First-principles data

HgBe4Te5 in I-4m2 was studied in r2SCAN, where its bulk modulus equals 55 GPa.

Within MACE-MPA-0 (machine-learned potential), LaRh2Zn4 in I4/mmm is found to have a bulk modulus of 105 GPa.